Simulation summary

When tetragonal VCo3Al2 [P4/mmm, No. 123] (under uniaxial strain of +2.4% in the [001] direction) is calculated with PBEsol, the average DOS within approximately ±0.2 eV of the Fermi level is 0.831 states/eV per atom, the spin polarization P close to the Fermi level is 30.90 %, the largest on-site spin moment is 0.646 Bohr magnetons, the strain energy per atom is 3.534 meV per atom and the uniaxial stress (+ tensile, − compressive) is 2.935 GPa.
We ran EV93 on rhombohedral Co3PtCu [R3m, No. 160] and found that its average DOS within approximately ±0.2 eV of the Fermi level is 0.865 states/eV per atom, its spin polarization P close to the Fermi level is -65.17 % and its largest on-site spin moment is 1.838 Bohr magnetons.
We ran revTPSS on ε-Fe (sheared by +2.25% between the [0001] and [1-100] axes) and found that its average DOS within approximately ±0.2 eV of the Fermi level is 1.199 states/eV per atom, its mean Fermi velocity ⟨v_F⟩ is 3.714 10⁵ m/s, its strain energy per atom is 2.948 meV per atom and its shear stress σ_s is 4.279 GPa.
We ran rev-vdW-DF2 on trigonal MoSTe [P3m1, No. 156] (using the TiSTe cell parameters) (remark: doubtful) and found that its average DOS within approximately ±0.2 eV of the Fermi level is 0.408 states/eV per atom.
When Ba2CoAl [R3m] is calculated with HSE06, the average DOS within approximately ±0.2 eV of the Fermi level is 0.886 states/eV per atom and the mean Fermi velocity ⟨v_F⟩ is 2.729 10⁵ m/s.
When a (100)-oriented surface of tetragonal La2AgSn2 [P4/mbm, No. 127] (slab thickness = 7.6 Å) is calculated with HSE06, the average DOS within approximately ±0.2 eV of the Fermi level is 0.595 states/eV per atom.
We ran TPSS on orthorhombic RuPdAlGa [Pmmm, No. 47] and found that its average DOS within approximately ±0.2 eV of the Fermi level is 0.295 states/eV per atom and its mean Fermi velocity ⟨v_F⟩ is 5.588 10⁵ m/s.
When tetragonal RhNi2Cu2Al5 [P4mm, No. 99] (under biaxial strain of +0.5% in the (001) plane) is calculated with AM05, the average DOS within approximately ±0.2 eV of the Fermi level is 0.357 states/eV per atom.
We ran PBEsol on Rh2PtIn [P4/mmm] and found that its average DOS within approximately ±0.2 eV of the Fermi level is 0.819 states/eV per atom, its mean Fermi velocity ⟨v_F⟩ is 4.058 10⁵ m/s, its modulus of rigidity (Hill average) is 83.55 GPa, its Young's modulus E in the Hill approximation is 223.0 GPa, its elastic tensor component C11 is 303.3 GPa and its elastic tensor component C12 is 169.2 GPa.
When hexagonal ZrTe2 [P6_3mc, No. 186] (under uniaxial strain of +3.6% in the [11-20] direction) is calculated with OFR2, the average DOS within approximately ±0.2 eV of the Fermi level is 0.258 states/eV per atom.
We ran HISS on a (100)-oriented surface of tetragonal Ti2IrSi2 [P4/mbm, No. 127] (slab thickness = 6.1 Å) and found that its average DOS within approximately ±0.2 eV of the Fermi level is 0.496 states/eV per atom.
When tetragonal YTiInAl [P4mm, No. 99] (using the YScInAl cell parameters) is calculated with r²SCAN+SOC, the average DOS within approximately ±0.2 eV of the Fermi level is 0.527 states/eV per atom, the largest on-site spin moment is 1.115 Bohr magnetons and the highest atom-resolved orbital moment m_L in absolute value is 0.028 Bohr magnetons.
When tetragonal TiRuRh2 [P4/mmm, No. 123] is calculated with LAK, the average DOS within approximately ±0.2 eV of the Fermi level is 1.066 states/eV per atom and the mean Fermi velocity ⟨v_F⟩ is 3.900 10⁵ m/s.
When a film, in (100) orientation, of TiPd (approx. thickness 11 Å, Au instead of the outermost Pd) is calculated with optB88-vdW, the average DOS within approximately ±0.2 eV of the Fermi level is 1.405 states/eV per atom.
We ran r2SCAN on Ta2V3Mn [R-3m] and found that its average DOS within approximately ±0.2 eV of the Fermi level is 0.409 states/eV per atom.
We ran PBEsol on the (010) surface of Ba2Cu3O5 [Immm] (5.9 Å film) and found that its average DOS within approximately ±0.2 eV of the Fermi level is 0.518 states/eV per atom.
When CrMoN2 [P4/mmm] (at 9 GPa) is calculated with PBEsol, the average DOS within approximately ±0.2 eV of the Fermi level is 0.716 states/eV per atom, the mean Fermi velocity ⟨v_F⟩ is 3.927 10⁵ m/s, the spin polarization P close to the Fermi level is 7.82 % and the largest on-site spin moment is 2.170 Bohr magnetons.
When orthorhombic Sc3Ir2Ni [Cmmm, No. 65] is calculated with HSE12, the average DOS within approximately ±0.2 eV of the Fermi level is 0.340 states/eV per atom.
We ran PBEsol on a (10-11)-oriented surface of hexagonal Mg4Zn3 [P6_3/m, No. 176] (slab thickness = 7.7 Å) and found that its average DOS within approximately ±0.2 eV of the Fermi level is 0.365 states/eV per atom.
When trigonal Ti3Mo3CN2 [P31m, No. 157] (using the Zr3Ti3CN2 cell parameters) is calculated with r²SCAN+D3(BJ)-ATM, the average DOS within approximately ±0.2 eV of the Fermi level is 0.431 states/eV per atom.
When tetragonal Cr4Ru [I4/m, No. 87] is calculated with HSE06, the average DOS within approximately ±0.2 eV of the Fermi level is 0.725 states/eV per atom.
We ran PBEsol on Ca2Ni2O5 [P4/mmm] (+3.6% biaxial strain in the (110) plane, other dimensions held) and found that its average DOS within approximately ±0.2 eV of the Fermi level is 0.629 states/eV per atom, its strain energy per atom is 28.04 meV per atom and its average of the two in-plane principal stresses (tension taken as positive) is 10.55 GPa.
We ran TM on tetragonal TiNiPd2 [P4/mmm, No. 123] (at 9 gigapascals) and found that its average DOS within approximately ±0.2 eV of the Fermi level is 0.434 states/eV per atom and its mean Fermi velocity ⟨v_F⟩ is 2.296 10⁵ m/s.
We ran PBEsol on a (10-10)-oriented surface of rhombohedral MgSc2Hf [R-3m, No. 166] (slab thickness = 3.7 Å) (remark: doubtful: a label or description may not fit the structure that was computed) and found that its average DOS within approximately ±0.2 eV of the Fermi level is 1.857 states/eV per atom.
When rhombohedral Au3B2 [R-3c, No. 167] (using the Pt3B2 cell parameters) is calculated with LDA, the average DOS within approximately ±0.2 eV of the Fermi level is 0.347 states/eV per atom.
We ran PBEsol+SOC on RuSnPb [Ima2] and found that its average DOS within approximately ±0.2 eV of the Fermi level is 0.783 states/eV per atom.
When orthorhombic RhNiAgTi3 [Amm2, No. 38] (using the RhNiAgAl3 cell parameters) is calculated with PBEsol, the average DOS within approximately ±0.2 eV of the Fermi level is 1.230 states/eV per atom.
We ran HSE06 on a (100)-oriented surface of tetragonal Ag7Al [I4/mmm, No. 139] (slab thickness = 6.1 Å) and found that its average DOS within approximately ±0.2 eV of the Fermi level is 0.263 states/eV per atom.
When tetragonal LaCo5Al2 [I4/mmm, No. 139] is calculated with r2SCAN, the average DOS within approximately ±0.2 eV of the Fermi level is 0.779 states/eV per atom, the spin polarization P close to the Fermi level is -47.52 % and the largest on-site spin moment is 1.749 Bohr magnetons.
When Sc4PAsBi2 [P2/m] (-3% biaxial strain in the (010) plane) is calculated with WC, the average DOS within approximately ±0.2 eV of the Fermi level is 0.254 states/eV per atom.
When Ti2Co3Ag2 [R3m] is calculated with r2SCAN, the average DOS within approximately ±0.2 eV of the Fermi level is 0.677 states/eV per atom and the largest on-site spin moment is 2.083 Bohr magnetons.
When trigonal Ti2S3Te [P3m1, No. 156] is calculated with r²SCAN+D3(BJ), the average DOS within approximately ±0.2 eV of the Fermi level is 0.327 states/eV per atom.